Task: estimate the DFT-PBEsol result for Mo3 W4 (Fmm2) (+1% uniaxial strain along [010]).
Answer: longest W–neighbour distance in the first coordination sphere 2.740 angstrom and strain averaged over the two transverse directions -0.293 %